Computed values

Task: estimate the DFT (r2SCAN) result for SrRhGa2 intermetallic [Pnma, #62].
Answer: interband contribution to ε_2 at 0.5 eV 31, interband contribution to ε_2 at 0.75 eV 44, interband contribution to ε_2 at 1 eV 30, interband contribution to ε_2 at 1.25 eV 25, interband contribution to ε_2 at 1.5 eV 24 and interband contribution to ε_2 at 2 eV 19